| Crystal | Space group | System | Method | Computed gap between filled and empty levels [eV] |
|---|---|---|---|---|
| GeSi2 | P-3m1 | substitutional Co on the Si site (next to 1 Ge and 3 Si), -1.2% equibiaxial strain in (0001) ∥ cubic {111}, replacing 1 in every 36 | GFN1-xTB (tight binding) | 0.000 |
| SiSn | Pmma | substitutional Sb on the Si site, with 25% antimony | r²SCAN | 0.000 |
| SnSSe | P3m1 | substitutional Br on the S site (site 1 of 5), with 20% bromine | PBEsol+D3 | 0.000 |
| Si3H | - | neutral Si vacancy (site 3 of 3) in a sheet, 32-atom cell | vdW-DF2 | 0.000 |
| Sn2GeSi5 | Pm | neutral Si self-interstitial, periodic cell with 32 atoms | LDA | 0.000 |
| Cd2SSe | P3m1 | neutral S vacancy (site 1 of 2), periodic cell with 32 atoms | PBEsol | 1.086 |